Computed values

CaLaAg2 [P4/mmm] / r²SCAN / energy above hull: 26 meV/atom / cohesive energy: 3.21 eV/atom / states at Fermi level: 0.69 per eV per atom / unenhanced Sommerfeld coefficient: 6.48 mJ/(mol K²) / density: 6.20 g/cm³
Rb₃Cu₂PdBr₉ [P3̄m1] / r2SCAN+rVV10 / energy above hull: 0.0 meV/atom / cohesive energy: 2.98 eV/atom / states at Fermi level: 0.27 per eV per atom / unenhanced Sommerfeld coefficient: 9.6 mJ/(mol K²) / density: 4.95 g/cm³
CaScGe [P4/nmm] / r²SCAN / energy above hull: 38 meV/atom / cohesive energy: 4.07 eV/atom / states at Fermi level: 0.14 per eV per atom / unenhanced Sommerfeld coefficient: 0.96 mJ/(mol K²) / density: 3.51 g/cm³
La2Fe3Co [R-3m] / r²SCAN / energy above hull: 271 meV/atom / cohesive energy: 4.25 eV/atom / states at Fermi level: 0.86 per eV per atom / unenhanced Sommerfeld coefficient: 12.24 mJ/(mol K²) / density: 7.87 g/cm³
ordered Ta₀.₅Nb₁.₅Se [C2/m] / r²SCAN / energy above hull: 11 meV/atom / cohesive energy: 5.99 eV/atom / states at Fermi level: 0.50 per eV per atom / unenhanced Sommerfeld coefficient: 3.57 mJ/(mol K²) / density: 9.13 g/cm³ / formation energy with spin-orbit coupling: -0.606 eV/atom
BaAgZnGe2 [I-4m2] / r²SCAN / energy above hull: 10 meV/atom / cohesive energy: 3.23 eV/atom / states at Fermi level: 0.29 per eV per atom / unenhanced Sommerfeld coefficient: 3.40 mJ/(mol K²) / density: 6.78 g/cm³
Y₂PtSe [R3m] / r2SCAN+rVV10 / energy above hull: 116 meV/atom / cohesive energy: 5.97 eV/atom / states at Fermi level: 0.29 per eV per atom / unenhanced Sommerfeld coefficient: 2.72 mJ/(mol K²) / density: 7.61 g/cm³ / formation energy with spin-orbit coupling: -1.577 eV/atom